Crystal & Space group & Case & Method & Remark & Result & experiment \\
\hline
Nb2BN & Cmcm & - & r²SCAN & - & wavelength of the dip in reflectivity 490 nm; dip reflectivity R$_{dip}$ 45 % & - \\
Co2TbB2 & I4/mmm & (101) facet, top layer B, then Co & r²SCAN & - & work function Φ 4.84 eV & - \\
tetragonal Nb$_{5}$Te$_{4}$ (110) on top of tetragonal Ti$_{5}$Te$_{4}$ (110) & - & - & r2SCAN+rVV10 & - & interfacial work of separation 0.707 J/m^2; smallest cross-interface atomic separation 2.74 Å; interfacial contact potential 0.252 eV & - \\
RhPd6Pt12 & R-3 & - & r²SCAN & - & ΔH$_{f}$ -0.02 eV atom⁻¹ & - \\
Mg$_{4}$PdZn & I422 & - & r²SCAN & - & 4d-projected electron count per Pd site in the occupied bands 9.7; occupied Pd 4d band center relative to the Fermi level -3.45 eV; 3d-projected electron count per Zn site in the occupied bands 10; occupied Zn 3d band center relative to the Fermi level -7.65 eV & - \\
Sm$_{2}$ZrS$_{5}$ & Pnma & temperature: 300 K & r²SCAN & - & phonon thermal conductivity (κ$_{ph}$) 2.9 W/m-K; lattice contribution to thermal conductivity in the isotopically pure limit 3.0 W/m-K; κ$_{lat}$ (grain size 100 nm) 2.0 W/m-K; lattice thermal diffusivity 1.6 mm²/s; C$_{V}$/V 1.80 MJ/(m³ K); heat-capacity-weighted anharmonic phonon linewidth as a percentage of frequency 1.7 & - \\
Nb$_{2}$MoAlC$_{2}$ & P3m1 & neutral antisite Mo on the Al sublattice (next to 6 Al, 3 Mo and 3 Nb), periodic cell with 48 atoms & r2SCAN+SOC & - & DOS near E$_{F}$ (about ±0.4 eV) 0.410 states/eV per atom & - \\
Kr & Fm-3m & - & HSE06+BSE & doubtful: the result may owe much to the strain of another method's geometry & binding energy of the first direct exciton 2.023 eV; spectral position of the lowest-energy bright exciton 6.624 eV; n(589 nm) with excitonic effects 1.474 & Kr (solid, Fm-3m): exciton binding energy 1.5 eV (Frenkel exciton ground state), refractive index 1.367 (at 589 nm, 67 K) \\
LaTa$_{3}$O$_{9}$ & P2$_{1}$/m & - & r²SCAN & - & C46 -2.1 GPa & - \\
BaRuF5 & P21/c & - & r²SCAN & - & ΔH$_{f}$ -2.92 eV atom⁻¹ & - \\
Cu$_{3}$SnF$_{8}$ & C222 & - & r²SCAN & has imaginary modes; may be too low, without LO-TO splitting & maximum phonon wavenumber 564 1/cm & - \\
InS & R3m & holes & r2SCAN with spin–orbit coupling & - & S at carrier concentration 1e+18 cm⁻³ and T = 300 K 465 μV K⁻¹; S at carrier concentration 1e+19 cm⁻³ and T = 300 K 270 μV K⁻¹; S at carrier concentration 1e+20 cm⁻³ and T = 300 K 103 μV K⁻¹; S at carrier concentration 1e+21 cm⁻³ and T = 300 K 25 μV K⁻¹ & - \\
TaNbC2 & P4/nmm & - & PBEsol & - & bulk modulus B 333 GPa & - \\
TiMnPd$_{6}$ & P4/mmm & neutral Ti vacancy, 32-atom cell, chemical potentials of the pure elements & PET-OMat-S (machine-learned potential) & - & defect formation enthalpy ΔH$_{f}$ 3.91 eV & - \\
Y6AgS5 & C2/m & - & r²SCAN & - & ε′(633 nm) -10; imaginary permittivity ε″ at 633 nm 11 & - \\
ordered Cs$_{1.5}$K$_{0.5}$MgI$_{4}$ & P-3m1 & - & r2SCAN+rVV10 & - & calculated direct band gap with SOC 3.97 eV & - \\
ZrCu3Zn & P21/m & - & r²SCAN & - & EFG tensor eigenvalue V$_{zz}$ for Zr 2.34 ×10²¹ V/m²; η of the EFG at Zr 0.72; magnitude of e²qQ/h at the Zr site 9.95 MHz; highest zero-field quadrupole resonance frequency of the Zr nuclei 2.75 MHz; EFG tensor eigenvalue V$_{zz}$ for Zn 1.43 ×10²¹ V/m²; η of the EFG at Zn 0.73 & - \\
rock-salt SrS & Fm-3m & S self-interstitial & r2SCAN+rVV10 with HSE06 band edges & - & number of unpaired spins in charge state +2 0.00; number of unpaired spins in charge state +1 1; number of unpaired spins in charge state 0 0.00; number of unpaired spins in charge state -2 0.00 & - \\
K$_{3}$AcNp$_{2}$Se$_{6}$ & C2/m & - & r2SCAN+rVV10 shifted to the HSE06 gap & - & calculated blueshift of the absorption onset from the bandgap 0.23 eV; direct absorption onset at α = 10 μm⁻¹ 2.15 eV; absorption coefficient at 589 nm from direct transitions 8.0 per μm; ideal solar conversion efficiency of a 0.5 micron thick PV cell without phonon-assisted absorption 24.1 % & - \\
AcSnO & P4/nmm & - & rev-vdW-DF2 & - & ΔH$_{f}$ -2.24 eV atom⁻¹ & - \\
YOBr & P4/nmm & - & vdW-DF2 & - & harmonic mean of the directional hole effective masses 1.038 m0 & - \\
TaAsO4 & I-4 & - & r²SCAN & - & calculated bandgap energy 3.99 eV & - \\
La$_{2}$Cu$_{3}$Zn$_{5}$ & Ibam & - & r²SCAN & - & 3d-projected electron count per Zn site in the occupied bands 10; occupied Zn 3d band center relative to the Fermi level -7.37 eV & - \\
ordered BeSn$_{0.5}$Si$_{0.5}$P$_{2}$ & I-4 & - & LDA & doubtful: it includes the strain energy of another functional's geometry & ΔH$_{f}$ -0.30 eV atom⁻¹ & - \\
Cu$_{2}$OCl$_{2}$ & Fddd & - & r²SCAN & - & C11 48.1 GPa; C12 61.7 GPa; C13 23.7 GPa; C22 94.6 GPa; C23 38.4 GPa; C33 74.4 GPa & - \\
amorphous Al2SiO5 & - & Hf on Al's site & HSE06 & this method failed its lab check; a learned potential made the glass; HSE06 spreads holes too much in silica & std. dev. of the +1/0 charge transition level (above VBM, over sites) 0.47 eV; std. dev. of the 0/-1 charge transition level (above VBM, over sites) 0.80 eV; std. dev. of the +1/-1 charge transition level (above VBM, over sites) 0.39 eV & - \\
SrPd$_{7}$Sb$_{2}$P$_{2}$ & C2/m & - & r²SCAN & - & ε′(633 nm) -5.2; imaginary permittivity ε″ at 633 nm 14 & - \\
RhSn$_{2}$ & Fm-3m & (001) biaxial strain, ε = +2% & r²SCAN & - & DOS near E$_{F}$ (about ±0.2 eV) 0.370 states/eV per atom; average Fermi velocity 8.583 10⁵ m/s; strain energy 7.826 meV per atom; average in-plane normal stress (+ tensile, − compressive) 2.999 GPa & - \\
Sr$_{2}$Mn$_{2}$O$_{5}$ & Pbam & - & r2SCAN+U & - & magnetic moment per atom 0.00 μ_B/atom & - \\
CeGdO$_{2}$Te & I4mm & - & r2SCAN shifted to the HSE06 gap & - & calculated blueshift of the absorption onset from the bandgap 0.09 eV; direct absorption onset at α = 10 μm⁻¹ 3.92 eV; absorption coefficient at 589 nm from direct transitions 0.00 per μm; ideal solar conversion efficiency of a 0.5 micron thick PV cell without phonon-assisted absorption 11.5 % & - \\
HfNbMo$_{2}$ & P4/mmm & - & r²SCAN & - & ε′(633 nm) -4.8; imaginary permittivity ε″ at 633 nm 14 & - \\
V2MoMn & F-43m & - & RPA@r2SCAN & - & ΔH$_{f}$ -0.12 eV atom⁻¹ & - \\